CaTeO3·H2O in P2_1/c, monoclinic | r2SCAN+rVV10 | O 2p orbital occupancy per atom 5.1 | O 2p-band center vs. VBM (occupied states) -2.36 eV
Y2Co5Ga4 in Fmmm, orthorhombic | DFT-r2SCAN | Y 4d orbital occupancy per atom 2.0 | occupied Y 4d band centre relative to E_F -2.51 eV | Co 3d orbital occupancy per atom 7.8 | occupied Co 3d band centre relative to E_F -2.09 eV | Ga 4s orbital occupancy per atom 1.2 | occupied Ga 4s band centre relative to E_F -7.01 eV
ScHfCu2Al4 in Amm2, orthorhombic | DFT-r2SCAN | Sc 3d orbital occupancy per atom 1.9 | occupied Sc 3d band centre relative to E_F -2.09 eV | Hf 5d orbital occupancy per atom 3.2 | occupied Hf 5d band centre relative to E_F -2.38 eV | Cu 3d orbital occupancy per atom 9.7 | occupied Cu 3d band centre relative to E_F -4.24 eV
Mg2NbPt3Sb3 in Cc | DFT-r2SCAN | Nb 4d orbital occupancy per atom 4.2 | Nb 4d-band center vs. VBM (occupied states) -3.06 eV | Pt 5d orbital occupancy per atom 9.1 | Pt 5d-band center vs. VBM (occupied states) -4.33 eV | Sb 5s orbital occupancy per atom 1.7 | Sb 5s-band center vs. VBM (occupied states) -10.32 eV
BaPt2Se3 in P4_12_12, tetragonal | r2SCAN+rVV10 | Ba 5p orbital occupancy per atom 6.0 | Ba 5p-band center vs. VBM (occupied states) -13.31 eV | Pt 5d orbital occupancy per atom 8.8 | Pt 5d-band center vs. VBM (occupied states) -2.85 eV | Se 4p orbital occupancy per atom 4.6 | Se 4p-band center vs. VBM (occupied states) -3.15 eV
La2Ru5Si4 in Fmmm | DFT-r2SCAN | La 5d orbital occupancy per atom 2.0 | occupied La 5d band centre relative to E_F -2.50 eV | La 4f orbital occupancy per atom 0.2 | occupied La 4f band centre relative to E_F -1.69 eV | Ru 4d orbital occupancy per atom 7.5 | occupied Ru 4d band centre relative to E_F -2.53 eV
C8H10N8O4Zn2 in C2/c | r2SCAN+rVV10 | N 2p orbital occupancy per atom 3.8 | N 2p-band center vs. VBM (occupied states) -5.04 eV | H 1s orbital occupancy per atom 0.6 | H 1s-band center vs. VBM (occupied states) -6.42 eV
Fe2ZrGa in Pmma, orthorhombic | DFT-r2SCAN | Fe 3d orbital occupancy per atom 6.8 | occupied Fe 3d band centre relative to E_F -2.48 eV | Zr 4d orbital occupancy per atom 3.1 | occupied Zr 4d band centre relative to E_F -2.18 eV | Ga 4s orbital occupancy per atom 1.2 | occupied Ga 4s band centre relative to E_F -7.00 eV
ThMoB4 in Cmmm, orthorhombic | DFT-r2SCAN | B 2p orbital occupancy per atom 2.4 | occupied B 2p band centre relative to E_F -4.31 eV
CrZn12 in I4/mmm, tetragonal | DFT-r2SCAN | Cr 3d orbital occupancy per atom 5.2 | occupied Cr 3d band centre relative to E_F -1.86 eV | Zn 3d orbital occupancy per atom 10 | occupied Zn 3d band centre relative to E_F -8.13 eV
LaAu3Bi in Cmcm, orthorhombic | DFT-r2SCAN | La 5d orbital occupancy per atom 2.1 | occupied La 5d band centre relative to E_F -2.79 eV | La 4f orbital occupancy per atom 0.2 | occupied La 4f band centre relative to E_F -2.19 eV | Au 5d orbital occupancy per atom 9.6 | occupied Au 5d band centre relative to E_F -4.65 eV
Rh2SnBi in Pmc2_1, orthorhombic | DFT-r2SCAN | Rh 4d orbital occupancy per atom 8.5 | occupied Rh 4d band centre relative to E_F -2.40 eV | Sn 5s orbital occupancy per atom 1.4 | occupied Sn 5s band centre relative to E_F -7.66 eV | Sn 5p orbital occupancy per atom 2.5 | occupied Sn 5p band centre relative to E_F -3.26 eV
Sc2VPd9 in P4/mmm, tetragonal | DFT-r2SCAN | Sc 3d orbital occupancy per atom 1.7 | occupied Sc 3d band centre relative to E_F -2.69 eV | V 3d orbital occupancy per atom 3.6 | occupied V 3d band centre relative to E_F -2.13 eV | Pd 4d orbital occupancy per atom 9.3 | occupied Pd 4d band centre relative to E_F -2.92 eV
Mg6In2Al in C2/c, monoclinic | DFT-r2SCAN | In 5s orbital occupancy per atom 1.7 | occupied In 5s band centre relative to E_F -5.45 eV | In 5p orbital occupancy per atom 3.2 | occupied In 5p band centre relative to E_F -2.66 eV | Al 3p orbital occupancy per atom 3.2 | occupied Al 3p band centre relative to E_F -2.56 eV
KNaB12H12 in P1 | DFT-r2SCAN | K 3p orbital occupancy per atom 6.0 | K 3p-band center vs. VBM (occupied states) -11.84 eV | B 2p orbital occupancy per atom 2.4 | B 2p-band center vs. VBM (occupied states) -2.33 eV | H 1s orbital occupancy per atom 1.0 | H 1s-band center vs. VBM (occupied states) -2.55 eV
Ba3La2(CO3)5F2 in C2/m, monoclinic | DFT-r2SCAN | Ba 5p orbital occupancy per atom 6.0 | Ba 5p-band center vs. VBM (occupied states) -10.82 eV | La 5d orbital occupancy per atom 1.1 | La 5d-band center vs. VBM (occupied states) -4.05 eV | La 4f orbital occupancy per atom 0.2 | La 4f-band center vs. VBM (occupied states) -2.70 eV
Mg2Rh4GaSi in P4/mmm, tetragonal | DFT-r2SCAN | Si 3p orbital occupancy per atom 2.9 | occupied Si 3p band centre relative to E_F -4.61 eV
LaY3B24 in P4/mmm, tetragonal | DFT-r2SCAN | La 5d orbital occupancy per atom 1.6 | occupied La 5d band centre relative to E_F -4.98 eV | La 4f orbital occupancy per atom 0.3 | occupied La 4f band centre relative to E_F -2.59 eV | Y 4d orbital occupancy per atom 1.6 | occupied Y 4d band centre relative to E_F -4.56 eV
CaNiCu2 in R-3m, rhombohedral | DFT-r2SCAN | Ni 3d orbital occupancy per atom 9.1 | occupied Ni 3d band centre relative to E_F -1.42 eV | Cu 3d orbital occupancy per atom 9.8 | occupied Cu 3d band centre relative to E_F -3.24 eV
Sc3SI4Br3 in P3m1 | r2SCAN+rVV10 | Sc 3d orbital occupancy per atom 1.6 | S 3p orbital occupancy per atom 4.7 | S 3p-band center vs. VBM (occupied states) -2.12 eV | I 5p orbital occupancy per atom 5.3 | I 5p-band center vs. VBM (occupied states) -1.85 eV | Br 4p orbital occupancy per atom 5.4
Co3Rh2Pt2 in C2/m, monoclinic | DFT-r2SCAN | Co 3d orbital occupancy per atom 7.6 | occupied Co 3d band centre relative to E_F -2.79 eV | Rh 4d orbital occupancy per atom 8.3 | occupied Rh 4d band centre relative to E_F -2.85 eV | Pt 5d orbital occupancy per atom 9.0 | occupied Pt 5d band centre relative to E_F -3.81 eV
C12H24B2F8Na5NdO21 in R32, rhombohedral | r2SCAN+rVV10 | C 2p orbital occupancy per atom 2.3 | C 2p-band center vs. VBM (occupied states) -5.25 eV | O 2p orbital occupancy per atom 4.8 | O 2p-band center vs. VBM (occupied states) -2.97 eV | F 2p orbital occupancy per atom 5.6 | F 2p-band center vs. VBM (occupied states) -4.06 eV
Ba3YMo2O9 in Cm, monoclinic | r2SCAN+U | Ba 5p orbital occupancy per atom 5.9 | Ba 5p-band center vs. VBM (occupied states) -12.32 eV | Y 4d orbital occupancy per atom 1.3 | Y 4d-band center vs. VBM (occupied states) -3.89 eV | Mo 4d orbital occupancy per atom 3.6 | Mo 4d-band center vs. VBM (occupied states) -4.38 eV
Ba2Cu(PO4)2 in C2/m, monoclinic | r2SCAN+U | Ba 5p orbital occupancy per atom 5.9 | Ba 5p-band center vs. VBM (occupied states) -10.17 eV | Cu 3d orbital occupancy per atom 9.2 | Cu 3d-band center vs. VBM (occupied states) -3.34 eV | P 3p orbital occupancy per atom 1.1 | P 3p-band center vs. VBM (occupied states) -4.74 eV